DFT results

r2SCAN run on Cu3AsS4 [Pmn21] finished: magnetic moment per formula unit = 0.00 μB
r2SCAN+rVV10 run on TaNbSi4 [P6222] finished: magnetic moment per formula unit = 0.00 μB
r2SCAN run on high-temperature BaGeO3 finished: magnetic moment per formula unit = 0.00 μB
r2SCAN run on Cu2ZnGeTe2S2 [P1] finished: magnetic moment per formula unit = 0.00 μB